Calculated properties

Mo₅Ta₄ (space group P-3m1, trigonal) by EAM (force field) (remark: without LO-TO splitting) => highest zone-center phonon 234 cm⁻¹
WAg₂Se₄ (space group I-42m, tetragonal) by hybrid DFT (HSE06) => calculated band gap 1.69 eV
MoN(10-10)/SiSe₂(110) by r2SCAN+rVV10 with HSE06 band edges (remark: this method failed a lab check: a barrier's change between two metals on one substrate) => electron barrier 0.305 eV, hole barrier 2.35 eV
PtSTe/TiNBr vdW heterojunction by r2SCAN+rVV10 with HSE06 band edges (remark: unreliable, as it has next to no gap) => electron barrier from the lower sheet into the upper 0.860 eV
Mg₂SeS (space group P-4m2, tetragonal) by DFT (r2SCAN) => strongest Raman line 332 cm-1, strongest Raman line percent of area 48, strongest Raman line efficiency 25 ×10⁻⁹ per cm per sr, total Raman efficiency 51 ×10⁻⁹ per cm per sr, mean electronic permittivity 4.01
PdSeO3 (space group P21/m), Er on Pd's site, in equilibrium with the phases into which the crystal would decompose by r2SCAN+rVV10 with HSE06 band edges (remark: further charges may be stable) => formation energy with Fermi level at valence band top (charge +1) 1.25 eV, formation energy with Fermi level at valence band top (charge 0) 2.94 eV
plutonium oxyfluoride (space group P4/nmm, tetragonal) by DFT (r2SCAN) => electron mass (in the ab plane) 5.4 m_e
AgFeSc₂C (space group P4/mmm, tetragonal) by DFT (r2SCAN) => formation energy -0.38 eV per atom
La₃O₄I (space group P4/mmm, tetragonal), at the lattice parameters of La₃O₄At by DFT (r2SCAN) => mean distance to the nearest neighbour 2.534 Å, mean distance from the I site to its 20 nearest neighbours 3.999 Å
Ni₂Ra₂CsF₉ (space group R3m, rhombohedral) by hybrid DFT (HSE06) => sizes of the largest moments within atomic spheres (Ni) 1.74 μB
InPt₂Sc₂(100) (space group P4/mbm, tetragonal), a half-occupied layer of In termination above Pt by DFT (r2SCAN) => outer atoms move out from slab middle (In) -0.12 Å
CuYOSe (space group P4/nmm, tetragonal), hydrogen interstitial by r2SCAN with HSE06 band edges => transition level above valence band (+1/0) 1.06 eV, transition level below conduction band (+1/0) 1.37 eV, transition level above valence band (0/-1) 1.18 eV, transition level below conduction band (0/-1) 1.25 eV
Pm-3m NdCd(100) on Pnma Cs2S(100) by r2SCAN+rVV10 => shortest distance across 2.76 Å, interface dipole 2.83 eV
SnAlCaH (space group P3m1, trigonal) by DFT (r2SCAN) => formation energy -0.45 eV per atom
Ru₃MoV₁₂ (space group P4/mmm, tetragonal), Ru-99 Mossbauer data by DFT (r2SCAN) => mean isomer shift against Ru metal 0.25 mm/s
Pt4S5Te3 (space group Pm) by r2SCAN+D3(BJ) => lattice constant a 6.448 Å, lattice constant b 3.739 Å, lattice constant c 10.40 Å, density 8.770 g/cm³, mean distance to the nearest neighbour 2.466 Å, β of the conventional cell 91.50 °
nickel orthoborate kotoite(010), O termination above a half-occupied layer of B, 2 O and 3 Ni by r2SCAN+U => outer atoms move out from slab middle (O) -0.14 Å
Fe₂Sr₂As₃P (space group Pm, monoclinic), double counting: fixed, bands: pbesol, kelvin: 600 by PBEsol+DMFT at 600 K with a fixed double counting, paramagnetic => paramagnet's gap by DMFT 0.0 eV, mass enhancement by DMFT 1.99, electronic heat capacity coefficient γ by DMFT, per formula unit 20.8 mJ/(mol K²), paramagnet's largest lasting local moment along one axis by DMFT 0.99 μB, largest instantaneous local moment along one axis by DMFT 2.08 μB
DyPbTlBr₆ (space group P-31c, trigonal) by r2SCAN+rVV10 => electron effective mass 1.50 electron masses
As₄₃Te₃₀Ge₂₇ glass by r2SCAN+rVV10 (remark: a learned potential made the glass) => density 5.19 g/cm³
RhAsP (space group P2₁/c, monoclinic), at T = 300 K by DFT (r2SCAN) => cubic forces at classical thermal displacements percent of harmonic 12, four phonon percent of heat carrying phonons scattering 2, tunnelling percent of conductivity 0.00
Mo₅VTa₆ (space group Immm, orthorhombic) by DFT (r2SCAN) => log moment slope with log volume 2.31, hydrostatic bulk modulus 227 GPa
In₄PbP₄Se (space group R3m, rhombohedral), at the lattice parameters of CdIn₄P₄Se by DFT (r2SCAN) (remark: without LO-TO splitting) => highest zone-center phonon 340 cm⁻¹
cesium hexachlorocerate(IV) (space group P-3m1, trigonal) by r2SCAN and r2SCAN+rVV10 => electronic permittivity 3.14, ionic permittivity 3.37, refractive index 1.77, birefringence 0.046, reflectance below the gap 0.077, electronic polarisability 28.3 Å³ per formula unit
ZnPd₄Ti₂Mg (space group R-3m, rhombohedral), neutral palladium-on-magnesium antisite, 32 atoms per supercell, pure elements as reference by DFT (r2SCAN) => formation energy 0.33 eV
Fm-3m Au(110) on C2/m HgCdO2(11-1) by r2SCAN+rVV10 => shortest distance across 2.29 Å, interface dipole 0.529 eV
GaPt₄Sr₂Ge₃ (space group P-4m2, tetragonal) by DFT (r2SCAN) => electrons per atom (filled shells, Ge 4s) 1.5, band centre from the Fermi level (filled shells, Ge 4s) -9.06 eV, electrons per atom (filled shells, Ge 4p) 3.0, band centre from the Fermi level (filled shells, Ge 4p) -3.70 eV
SrSbAsO6 (space group P312) by HSE06+BSE => binding energy of the lowest direct exciton 0.881 eV, energy of the lowest bright exciton 4.368 eV, refractive index at 589 nm with excitons 1.887
Zn₂Pt₃Y (space group P6₃/mmc, hexagonal) by DFT (r2SCAN) => calculated band gap 0.00 eV
Ti₂MgCN₂ (space group P-3m1, trigonal) by DFT (PBEsol) => calculated band gap 0.00 eV
FeAgRbCl₅ (space group C2/c, monoclinic) by r2SCAN+U+rVV10 shifted to the HSE06 gap => calculated onset above band gap 0.00 eV, onset of direct absorption at 10 per μm 1.94 eV, direct absorption at 589 nm 9.1 per μm, efficiency of an ideal solar cell 0.5 μm thick by direct absorption 23.7 %
Zn₉Pt₂Ba₃ (space group Immm, orthorhombic) by DFT (r2SCAN) => unscreened plasma energy of free electrons 4.02 eV, least unscreened plasma energy over polarisations 2.89 eV, lowest plasmon 9.84 eV, plasmonic quality −ε1/ε2 at 633 nm 0.45, sunlight absorbed by an opaque piece 38 %, daylight through a 10 nm film 36 %